With r²SCAN, we obtain for V2NH in R-3m a theoretical band gap of 0.00 eV. Calculations on quadruple perovskite LaMn3Cr4O12 with HSE06 yield a theoretical band gap of 3.31 eV.